{"compound": "AuTiRuO6 (gold titanium ruthenium oxide)", "space_group": "P2/m, monoclinic", "method": "r2SCAN meta-GGA", "unit cell volume (18 atoms) [Å³]": 197.3}
{"compound": "Mg2InSb2", "space_group": "P-3m1", "method": "r²SCAN+rVV10", "unit cell volume [Å³]": 138.1, "number of formula units Z": 1}
{"compound": "Ba4SnPb3S8 (barium tin lead sulfide)", "space_group": "P1, triclinic", "method": "PET-OMat-S (machine-learned potential)", "unit cell volume (16 atoms) [Å³]": 508.9, "volume per atom [Å³]": 31.81}
{"compound": "Nb4PdIn", "space_group": "P2/m", "method": "HSE06 hybrid DFT", "volume of the conventional unit cell (Z = 1) [Å³]": 106.3}
{"compound": "Mg2In3MnS8 (magnesium indium manganese sulfide)", "space_group": "R-3m, rhombohedral", "method": "GGA-PBEsol", "unit cell volume (hexagonal axes, 42 atoms) [Å³]": 894.4}
{"compound": "Ca2RuP4 (calcium ruthenium phosphide)", "space_group": "P21/c, monoclinic", "method": "r2SCAN meta-GGA", "unit cell volume (14 atoms) [Å³]": 270.5, "volume per atom [Å³]": 19.32}
{"compound": "Nb3ZrN4 (niobium zirconium nitride)", "space_group": "P-6m2, hexagonal", "method": "SevenNet-0 (machine-learned potential)", "conventional cell volume (Z = 1) [Å³]": 89.68}
{"compound": "BaSrI4", "space_group": "R-3m", "method": "rev-vdW-DF2", "conventional cell volume (hexagonal axes) [Å³]": 819.5, "number of formula units Z": 3}
{"compound": "ScHSSe", "space_group": "Cmc21, orthorhombic", "method": "rev-vdW-DF2", "cell volume V [Å³]": 343.1, "number of formula units Z": 4}
{"compound": "intermetallic Ir15Ga16", "space_group": "Cmmm, orthorhombic", "method": "r2SCAN meta-GGA", "conventional cell volume [Å³]": 874.2, "number of formula units Z": 2, "volume per atom [Å³]": 14.10}
{"compound": "fluorite-type purple plague", "method": "r2SCAN meta-GGA", "volume of the unit cell (12 atoms) [Å³]": 217.1, "volume per atom [Å³]": 18.09}
{"compound": "InAlN2 (indium aluminum nitride)", "space_group": "P-6m2, hexagonal", "method": "DFT-LDA", "cell volume [Å³]": 49.69, "number of formula units Z": 1}
{"compound": "intermetallic LuAg2In", "space_group": "Fm-3m, cubic", "method": "PET-OMAD-S (machine-learned potential)", "cell volume V [Å³]": 317.5, "number of formula units Z": 4}
{"compound": "RuPdSb (ruthenium palladium antimonide)", "space_group": "F-43m, cubic", "method": "PET-OMat-S (machine-learned potential)", "cell volume (Z = 4) [Å³]": 226.9}
{"compound": "AgGeSeS2", "space_group": "C2/m, monoclinic", "method": "BEEF-vdW", "unit cell volume [Å³]": 523.5, "number of atoms in the cell": 20}
{"compound": "SnGe3Se2Te2", "space_group": "C2/m, monoclinic", "method": "MACE-MPA-0 (machine-learned potential)", "unit cell volume [Å³]": 415.4, "number of formula units Z": 2}
{"compound": "berryite (Ag2Pb3Bi7Cu3S16)", "method": "r2SCAN meta-GGA", "unit cell volume [Å³]": 1466, "number of atoms in the cell": 62, "volume per atom [Å³]": 23.64}
{"compound": "infinite-layer SrCuO2", "space_group": "P4/mmm", "method": "r2SCAN meta-GGA", "volume of the conventional unit cell [Å³]": 52.60, "number of formula units Z": 1}
{"compound": "HfZrN2 (hafnium zirconium nitride)", "space_group": "Pmmn, orthorhombic", "method": "GGA-PBEsol", "volume of the conventional unit cell [Å³]": 92.82, "number of formula units Z": 2}
{"compound": "InGa2N2Sb", "space_group": "Imm2, orthorhombic", "method": "GGA-PBEsol", "unit cell volume [Å³]": 204.0, "number of atoms in the cell": 12}
{"compound": "CsRbHfI6 (cesium rubidium hafnium iodide)", "space_group": "F-43m, cubic", "method": "MACE-MPA-0 (machine-learned potential)", "unit cell volume [Å³]": 1704, "number of formula units Z": 4}
{"compound": "ZnTe", "space_group": "P6422", "method": "r2SCAN meta-GGA", "conventional cell volume [Å³]": 155.5, "number of atoms in the cell": 6}
{"compound": "sigma-Ni2P2O7", "space_group": "P21/c", "method": "GGA-PBEsol", "remark": "not the ground state", "volume of the conventional unit cell [Å³]": 224.9, "number of formula units Z": 2}
{"compound": "TiMnRh2", "space_group": "P4/mmm", "method": "r2SCAN meta-GGA", "volume of the conventional unit cell [Å³]": 57.32, "number of atoms in the cell": 4}